Simulation summary

Crystal & Space group & Case & Functional & Remark & Result & observed \\
\hline
Ba2CuSn3 & Fmmm & - & r²SCAN & - & crystal density 5.86 g cm⁻³; formation energy ΔE$_{cp}$ relative to the most competing phases 4 meV per atom; E$_{coh}$ 3.58 eV/atom; density of states at the Fermi level 0.20 per eV per atom & - \\
gallium replacing germanium at the interface between NiGe(010) and Ge(001) & - & 1.55×10¹⁴ cm⁻² & r²SCAN & an idealized interface; this method failed its lab check & E$_{rel}$ (Ge site, NiGe interior, main interface site = 0) 0.11 eV & - \\
La$_{3}$Pd$_{5}$Si & Imma & - & r²SCAN & - & average volume per atom 21.1 Å3/atom & - \\
UAs (uranium arsenide) & Pm$\bar{3}$m & - & r²SCAN & - & DOS near E$_{F}$ (about ±0.2 eV) 0.639 states/eV per atom; average v$_{F}$ 1.593 10⁵ m/s; degree of spin polarisation around E$_{F}$ 90.49 %; largest atomic spin magnetic moment 2.792 Bohr magnetons & UAs (NaCl type, Fm-3m): ordered moment = 2.24 μB (for U, extrapolated to 0 K, neutron diffraction) \\
K$_{2}$FeO$_{4}$ (potassium ferrate) & Pnma & - & r2SCAN+U & - & incompressibility 32 GPa & - \\
SSbZr$_{2}$ & R3m & - & r²SCAN & - & interband ε$_{2}$ at 0.5 eV 25; interband ε$_{2}$ at 0.75 eV 20; interband ε$_{2}$ at 1 eV 25; interband ε$_{2}$ at 1.25 eV 24; interband ε$_{2}$ at 1.5 eV 23; interband ε$_{2}$ at 2 eV 22 & - \\
Ge$_{3}$Mg$_{2}$Sr$_{2}$ & Cmcm & - & r²SCAN & - & average volume per atom 24.3 Å3/atom & - \\
Nb2Ni3Si & P63/mmc & - & r²SCAN & - & Drude plasma energy ħΩ_p 3.11 eV; √⟨v_F²⟩ 2.86 ×10⁵ m/s; ρ$_{0}$ × λ 15.8 ×10⁻¹⁶ Ω m²; min. plasma freq. 2.77 eV; maximum Drude plasma frequency 3.69 eV; ρλ product along the best axis 11.7 ×10⁻¹⁶ Ω m² & - \\
Co$_{5}$Ni (10$\bar{1}$0) surface & P$\bar{6}$2m & thickness t = 11.1 Å & HSE & - & calculated E$_{g}$ 0.00 eV & - \\
Ni$_{3}$Te$_{2}$ & P2$_{1}$/m & - & r²SCAN & - & free-carrier plasma energy without interband screening 3.16 eV; lowest bare plasma energy over all polarisations 2.49 eV; plasmonic FOM (−Re ε/Im ε) at 633 nm 0.48; α$_{s}$ (opaque sample) 43 %; visible transmittance T$_{vis}$ at a film thickness of 10 nm 43 %; average interband ε₂ between 800 and 2500 nm 35 & - \\
In3OCl7 & P3m1 & - & r2SCAN+rVV10 & - & enthalpy of formation -1.47 eV/atom & - \\
Co$_{5}$Ni$_{2}$Rh & Pmmn & - & r2SCAN + SOC & - & Ni orbital magnetic moment (spin quantization axis along a) 0.041 Bohr magnetons; orbital moment per Ni atom (M ∥ c) 0.040 Bohr magnetons & - \\
Ca$_{2}$F$_{8}$Zr & I$\bar{4}$2m & - & r²SCAN & - & Raman shift Δν̃ of the most intense peak 595 cm^-1; percentage of the total Raman spectral area in the strongest line 40; Raman scattering efficiency S of the strongest mode 17 ×10⁻⁹ per cm per sr; summed Raman efficiency ΣS_i (all peaks) 42 ×10⁻⁹ per cm per sr; average electronic dielectric constant 2.28 & - \\
CsTl2BS3 & P21/m & - & r2SCAN+rVV10 & - & zz component of the B electric-field-gradient tensor in its principal axis system 2.33 ×10²¹ V/m²; EFG asymmetry parameter η at the B site 0.11; magnitude of C$_{Q}$(B) 2.29 MHz; highest ν$_{NQR}$(B) 1.15 MHz & - \\
HfMoN$_{2}$ & Pnma & - & r²SCAN & - & hafnium 5d density of states at the Fermi energy per eV per hafnium atom 0.22; molybdenum 4d density of states at the Fermi energy per eV per molybdenum atom 0.53; nitrogen 2p density of states at the Fermi energy per eV per nitrogen atom 0.089 & - \\
MoPt2-type Pt$_{2}$W & - & temperature: 300 K & r²SCAN & - & median speed of the phonons responsible for heat conduction along the hardest heat-flow direction 1.6 km s⁻¹; median relaxation time τ of the heat carriers in the most thermally resistive direction 15 ps & - \\
NbRu$_{2}$Ta$_{3}$ & C2/m & - & MACE-MPA-0 (machine-learned potential) & - & polycrystalline shear wave velocity 2.297 km s⁻¹; Debye temperature derived from elastic moduli 302.3 K & - \\
LiS$_{6}$Ti$_{3}$ & P$\bar{3}$m1 & - & r2SCAN+rVV10 & - & titanium 3d occupation number per atom 2.7; mean energy of the filled titanium 3d states measured from the Fermi level -3.63 eV; sulfur 3p occupation number per atom 4.6; mean energy of the filled sulfur 3p states measured from the Fermi level -3.69 eV & - \\
UOBr$_{3}$ (uranium oxytribromide) & C2/m & - & r2SCAN+rVV10 & - & electron density-of-states effective mass 17 m_e; effective density of states in the conduction band at 300 K 1.7e+21 cm^-3; energy offset of the next same-spin conduction band 0.25 eV; effective mass of holes 14 m_e; hole density-of-states effective mass 11 m_e; valence-band effective DOS at 300 K 8.8e+20 cm^-3 & - \\
MgCdO2 & Pmmn & - & GGA-PBEsol & without LO-TO splitting & highest phonon wavenumber at q = 0 (without LO–TO splitting) 502 cm^-1 & - \\
Al$_{8}$LiNaPt$_{4}$ & P$\bar{3}$m1 & - & r²SCAN & - & average volume per atom 16.6 Å3/atom & - \\
NaO$_{4}$V$_{2}$ & Pmmn & - & HSE & - & magnitude of the largest V magnetic moment within atomic spheres 1.43 Bohr magnetons & - \\
Se$_{2}$SnV & P6$_{3}$/mmc & tin-119 Mössbauer spectra & r²SCAN & - & Sn isomer shift δ (vs. CaSnO$_{3}$ or SnO$_{2}$) 3.10 mm/s; ΔE$_{Q}$(Sn) -1.07 mm/s; zz component of the Sn electric-field-gradient tensor in its principal axis system 12.9 ×10²¹ V/m²; EFG asymmetry parameter η at the Sn site 0.08 & - \\
Ba$_{4}$LiN$_{7}$W$_{2}$ & P2/c & - & r2SCAN shifted to the HSE06 gap & - & direct absorption onset at α = 1 μm⁻¹ 3.32 eV; calculated absorption onset relative to the band gap 0.30 eV; direct absorption onset at α = 10 μm⁻¹ 3.56 eV; direct absorption coefficient at 589 nm 0.00 per μm; limiting efficiency of a 0.5-micrometre-thick solar cell based on the direct absorption spectrum 2.1 % & - \\